DFT results

We ran r2SCAN meta-GGA on PdTiF6 [R-3] (at 300 K) and found that its median phonon mean free path for heat conduction is 22 nm, its median v$_g$ (heat carriers) is 2.9 km s⁻¹ and its median heat-carrier lifetime is 7.4 ps.
We ran r²SCAN+rVV10 on La$_2$O$_3$/ZrO$_2$-doped SiO$_2$ glass (14.3 mol% La$_2$O$_3$ and 5.7 mol% ZrO$_2$) (remark: a learned potential made the glass) and found that its mass per unit volume is 3.617 g cm⁻³, its Young's modulus is 69.7 GPa, its average cation coordination number is 4.83, its avg. bond length is 1.977 Å and its energy of formation from the elements is -3.21 eV atom⁻¹.
We ran r²SCAN+rVV10 on 1T-SiTe$_2$ and found that its elastic shear modulus is 11.7 GPa, its Young's modulus is 31.3 GPa, its ν is 0.34, its crystal density is 5.62 g cm⁻³, its bulk modulus (K) is 25.4 GPa and its universal anisotropy index (5G_V/G$_R$ + K$_V$/K$_R$ − 6) is 2.3. Experiment gives SiTe2 (CdI2 type, P-3m1) a density of 4.39 g/cm³ (pycnometry).
We ran r²SCAN+DMFT at 600 K with U = 7.3 eV, J = 0.83 eV and a fixed double counting, paramagnetic on NaSc2Ti2VN6 [P-3m1] (u: 7.3, j: 0.83, double counting: fixed, bands: r2scan, kelvin: 600) and found that its DMFT gap in the paramagnetic phase is 0.0 eV, its maximum single-axis long-lived local moment of the paramagnetic phase from DMFT is 0.76 μ_B and its largest instantaneous local magnetic moment along one axis from DMFT is 1.94 μ_B.
We ran r2SCAN meta-GGA on ZnGaSn$_2$ [R3m] and found that its 400–700 nm absorption cross section per volume of a sphere in water in the small-particle limit is 8.6 μm²/μm³ and its 700–1350 nm absorption cross section per volume of a sphere in water in the small-particle limit is 2.0 μm²/μm³.
We ran HSE06 hybrid DFT on HgZn$_3$Si$_{12}$P$_3$ [P$\bar{3}$1m] and found that its theoretical VBM–CBM gap is 0.85 eV.
We ran r2SCAN meta-GGA on Y$_3$AsS$_2$ [Immm] and found that its V/N is 22.3 Å^3/atom.
We ran r2SCAN meta-GGA on Ba$_2$Ag$_3$Au [Fmmm] and found that its partial DOS of Ba 5d states at E$_F$ per eV and Ba atom is 0.46, its partial DOS of Ag 4d states at E$_F$ per eV and Ag atom is 0.021 and its partial DOS of Au 5d states at E$_F$ per eV and Au atom is 0.032.